* ZrVCu2Si4 [P4mm]: r2SCAN average DOS within approximately ±0.2 eV of the Fermi level 0.222 states/eV per atom, polycrystalline shear modulus in the Voigt-Reuss-Hill approximation 105.0 GPa, Hill-averaged Young's modulus 255.5 GPa, elastic stiffness coefficient c11 276.0 GPa, elastic stiffness coefficient c12 100.8 GPa, elastic stiffness coefficient c13 95.71 GPa
* Cs4BaF6 [R-3c]: r2SCAN hull distance 54 meV per atom, E_coh 4.08 eV/atom, crystal density 4.56 g/cm^3
* CsPuSnI6 [P312]: r2SCAN+U Vzz at the Cs nucleus -2.16 ×10²¹ V/m², ηQ(Cs) 0.20, Cs quadrupolar coupling magnitude 0.179 MHz, Cs NQR frequency ν_NQR (highest line) 0.038 MHz, Vzz at the Sn nucleus -0.82 ×10²¹ V/m², ηQ(Sn) 0.37
* ordered Cd0.5Zn0.5O [Pna21, No. 33], vacancy on the Cd sublattice, at the chemical potential limit most favorable to the defect: r2SCAN with HSE06 band edges formation energy E_f of the defect with charge +4 for a Fermi level at the top of the valence band 4.09 eV, formation energy E_f of the defect with charge +2 for a Fermi level at the top of the valence band 3.60 eV, formation energy E_f of the defect with charge +1 for a Fermi level at the top of the valence band 3.59 eV, formation energy E_f of the defect with charge -1 for a Fermi level at the top of the valence band 4.83 eV, formation energy E_f of the defect with charge -2 for a Fermi level at the top of the valence band 5.89 eV
* MgTe2O5 [Pbcn]: r2SCAN average on-site force constant of Mg 141 N/m, average on-site force constant of Te 457 N/m, average on-site force constant of O 205 N/m
* HfSiO4 [I41/amd]: HSE06+BSE binding energy Eb of the lowest-energy direct exciton 1.007 eV, EX (lowest bright state) 6.156 eV, refractive index at 589 nm including excitonic effects 2.061
* Ti4WC5 [R-3m, No. 166]: r2SCAN density of electronic states at εF 0.20 per eV per atom
* Ti3TaZn [C2/m, No. 12]: r2SCAN Vzz at the Ta nucleus -10.3 ×10²¹ V/m², ηQ(Ta) 0.93, Ta quadrupolar coupling magnitude 787 MHz, Ta NQR frequency ν_NQR (highest line) 153 MHz, Vzz at the Zn nucleus -1.95 ×10²¹ V/m², ηQ(Zn) 0.77
* PtTeIBr [P21/m, No. 11]: r2SCAN+rVV10 in-plane me* 0.32 mₑ, DOS effective mass md* of the conduction band 0.75 mₑ, effective density of states in the conduction band at room temperature 1.6e+19 per cm³, energy separation to the next conduction band 0.00 eV, hole effective mass 0.52 mₑ, effective hole mass in the layer plane 0.54 mₑ
* HfV2C3 [P-3m1]: SevenNet-l3i5 (machine-learned potential) polycrystalline shear modulus in the Voigt-Reuss-Hill approximation 159.6 GPa, Hill-averaged Young's modulus 404.3 GPa, elastic stiffness coefficient c11 508.4 GPa, elastic stiffness coefficient c12 193.2 GPa, elastic stiffness coefficient c13 191.5 GPa, elastic stiffness coefficient c33 436.3 GPa
* C14 TaCo2: r2SCAN DOS at EF with SOC 1.17 per eV per atom, spin-orbit-corrected cohesive energy E_coh 5.69 eV/atom
* ZrRu2 [Fd-3m, No. 227], ruthenium-99 Mössbauer spectra: r2SCAN ruthenium isomer shift referenced to metallic ruthenium 0.17 mm/s
* In2SnO5 [Cmcm, No. 63], In-on-Sn antisite, at the chemical potential limit most favorable to the defect: r2SCAN with HSE06 band edges formation energy E_f of the defect with charge +2 for a Fermi level at the top of the valence band 0.46 eV, formation energy E_f of the defect with charge +1 for a Fermi level at the top of the valence band 0.94 eV, formation energy E_f of the defect with charge 0 for a Fermi level at the top of the valence band 1.72 eV, formation energy E_f of the defect with charge -1 for a Fermi level at the top of the valence band 3.00 eV
* pyrochlore La2Sn2O7, wavelength: 193, thickness: 1200, diameter: 40, bias: 3, gap: HSE06, bands: semilocal: a photodiode's simulation (drift-diffusion, with HSE06's gap and AMSET on r2SCAN's bands) photodetector bandwidth 11.26 GHz, QE at 193 nm 100 %, bandwidth × quantum efficiency 11.26 GHz, saturation current density J_sat 1900.2 A/cm²
* KP [P212121, No. 19]: HSE06 + SOC intrinsic carrier conc. (T = 900 K) 2e+15 per cm³
* BaInP [Pnma, No. 62]: r2SCAN+rVV10 shortest In–P bond length 2.60 Å, shortest Ba–P bond length 3.19 Å
* Si0.5Ge0.5/Si(110) heterostructure with an interfacial Ge or Si atom replaced by Tl, areal density 1.19 × 10¹⁴ cm⁻²: HSE06 (remark: the alloy is an ordered stand-in) dopant segregation energy (interface minus Si bulk) -0.25 eV, ΔE_seg (Si0.5Ge0.5 bulk → interface) 0.02 eV, energy to move the dopant from the silicon interior to the Si0.5Ge0.5 interior -0.27 eV
* Sc2ZnGa3 [Fmmm]: r2SCAN Drude plasma frequency 4.36 eV, RMS Fermi velocity 5.45 ×10⁵ m/s, product of resistivity and mean free path 15.0 ×10⁻¹⁶ Ω m², minimum plasma frequency 4.26 eV, largest principal plasma frequency 4.45 eV, ρ0λ along the best axis 14.7 ×10⁻¹⁶ Ω m²
* ScIn2S4 [Imma, No. 74], sheared by +4.5% between the [100] and [001] axes: r2SCAN average DOS within approximately ±0.4 eV of the Fermi level 0.401 states/eV per atom, strain energy Es 4.128 meV per atom, shear component of the stress tensor 1.250 GPa
* SrPtO3 [Pnma, No. 62]: r2SCAN formation energy -1.7 eV/atom
* LaCoAl [Pnma, No. 62]: r2SCAN bulk resistivity times mean free path along the axis where the product is largest 34.1 ×10⁻¹⁶ Ω m²
* NbMoAs3 [Cm]: r2SCAN average DOS within approximately ±0.4 eV of the Fermi level 0.435 states/eV per atom, E_mix (ref. Mo2As3 and Nb2As3, both C2/m) 4.351 meV per atom
* FrAgPS3 [C2/m, No. 12]: r2SCAN+rVV10 DOS effective mass md* of the conduction band 1.0 mₑ, effective density of states in the conduction band at room temperature 2.5e+19 per cm³, energy separation to the next conduction band 0.60 eV, hole effective mass 2.2 mₑ, valence-band density-of-states effective mass 2.5 mₑ, VB effective density of states at room temperature 1e+20 per cm³
* luzonite-type In0.25Ga0.75As, mobile holes (h⁺): r2SCAN + SOC (remark: The undoped crystal's own electrons and holes change the coefficient by 10 μV/K or more up to 10¹⁸ per cm³ at 600 K and up to 10¹⁹ at 900 K, and the second set's often at heavier doping and lower temperature too. Those values hang on the gap, and on giving electrons and holes the same relaxation time. r2SCAN usually makes a gap too narrow. HSE06 gives these bands a gap of 0.89 eV) maximum power factor divided by relaxation time at room temperature 8.3 ×10¹⁰ W/(m K² s), maximum power factor divided by relaxation time at 600 K 30 ×10¹⁰ W/(m K² s), maximum power factor divided by relaxation time at 900 K 61 ×10¹⁰ W/(m K² s)
* Zr8Rh2FeNi [P4212, No. 90]: r2SCAN a-axis lattice constant 6.419 Å, lattice parameter c 11.19 Å, crystal density 7.562 g/cm^3, average nearest-neighbor distance ⟨dNN⟩ 2.742 Å, shortest Rh–X distance (X in the first shell) 2.732 Å, d_max from Rh to its first coordination shell 2.883 Å
* Sn2PtS4Se2 [C2/m, No. 12]: DD-RSH-CAM+SOC calculated band-gap energy 1.2 eV
* ZrVPt6 [P4/mmm]: r2SCAN G-modulus 107 GPa, E-modulus 280 GPa, Poisson coefficient 0.31, crystal density 17.5 g/cm^3, inverse volume compressibility 243 GPa, universal anisotropy index A^U 0.36
* Nb2Ta2AlGa [P-3m1], 2 + 2 superlattice: r2SCAN+rVV10 (remark: doubtful: it includes the strain energy of another functional's geometry) formation energy -0.2 eV/atom
* Mn4Ni4GeSi3 [Pm]: r2SCAN bulk resistivity times mean free path along the axis where the product is largest 28.4 ×10⁻¹⁶ Ω m², spin polarization of the current 76 %
* ScTiSbO6 [P42nm], temperature: 300, grain: 20: r2SCAN lattice thermal conductivity along the most conductive direction at room temperature (BTE, r2SCAN) 12.88 W m⁻¹ K⁻¹, average lattice thermal conductivity κL at room temperature without isotope scattering (Boltzmann transport equation, r2SCAN) 12.64 W m⁻¹ K⁻¹, proportion of heat-carrying phonon scattering due to four-phonon interactions in an r2SCAN BTE calculation at room temperature 3.5 %, Λ50 at room temperature (phonon BTE, r2SCAN) 50.8 nm, BTE-calculated LTC along the a axis at room temperature using r2SCAN 12.43 W m⁻¹ K⁻¹, component of the lattice thermal conductivity tensor along b at room temperature (DFT-r2SCAN, BTE) 12.43 W m⁻¹ K⁻¹
* Nb6SnIr [Pm-3, No. 200]: PET-OMAD-S (machine-learned potential) mean atomic volume 17 Å³ per atom
* CsCO3 [P21/c, No. 14]: r2SCAN Vzz at the Cs nucleus 5.71 ×10²¹ V/m², ηQ(Cs) 0.77, Cs quadrupolar coupling magnitude 0.474 MHz, Cs NQR frequency ν_NQR (highest line) 0.095 MHz, Vzz at the C nucleus -3.02 ×10²¹ V/m², ηQ(C) 0.48